DFT results

compound, symmetry, method, result
Na2ScSbS4, P2/m, DFT-r2SCAN, volume of the unit cell (8 atoms) 171.8 Å³; volume per atom 21.48 Å³
Ca3Ag4In2, C2/m, PET-OMAD-S (machine-learned potential), cell volume 425.5 Å³; number of formula units Z 2
Ba2Mg2AlGa, Imma, DFT-PBEsol, unit cell volume 726.4 Å³; number of formula units Z 4
BaTe₂O₇, "Cmcm, orthorhombic", DFT-r2SCAN, cell volume V 535.2 Å³; number of formula units Z 4
HfNi2Al5, I4/mmm, DFT-HSE06, unit-cell volume (Z = 2) 228.9 Å³; volume per atom 14.30 Å³
yttrium zirconium boride (YZrB₄), "P6/mmm, hexagonal", DFT-PBEsol, unit cell volume 65.30 Å³; number of formula units Z 1; volume per atom 10.88 Å³
barium iron fluoride (BaFeF₄), "Cmc2₁, orthorhombic", r²SCAN+U, unit cell volume (24 atoms) 366.0 Å³
Mg₄Ag₃Al intermetallic, "P4/mmm, tetragonal", DFT-r2SCAN, volume of the conventional unit cell 145.9 Å³; number of formula units Z 1; volume per atom 18.24 Å³
PtTe, R-3m, PBE+D3(BJ), unit-cell volume (hexagonal axes) 267.8 Å³; number of formula units Z 6; volume per atom 22.31 Å³
Al₂WSiON₄, "P3m1, trigonal", r²SCAN+rVV10, conventional cell volume 93.33 Å³; number of atoms in the cell 9
R8 elemental silicon, -, DFT-PBEsol, unit-cell volume (hexagonal axes) 426.0 Å³; number of atoms in the cell 24
AlW₃ intermetallic, "P4/mmm, tetragonal", DFT-PBEsol, cell volume (Z = 1) 61.26 Å³; volume per atom 15.31 Å³
CuAu-ordered GaAs₀.₅P₀.₅, -, DFT-r2SCAN, cell volume V 85.80 Å³; number of atoms in the cell 4
diantimony trisulfide, "C2/m, monoclinic", PBE+D3(BJ), volume of the unit cell 482.7 Å³; number of formula units Z 4
LiSrPd, P4/nmm, DFT-r2SCAN, cell volume (Z = 2) 142.0 Å³
lead germanide (PbGe), "P3m1, trigonal", DFT-PBEsol, cell volume (6 atoms) 158.5 Å³